{"formula": "BaSr2Ga4", "sg": "Immm", "xc": "r2SCAN", "field gradient Vzz (Ba) [×10²¹ V/m²]": -4.24, "field gradient's asymmetry (Ba)": 0.60, "quadrupole coupling size (Ba) [MHz]": 24.2, "highest NQR line (Ba) [MHz]": 12.8, "field gradient Vzz (Sr) [×10²¹ V/m²]": 1.16, "field gradient's asymmetry (Sr)": 0.39}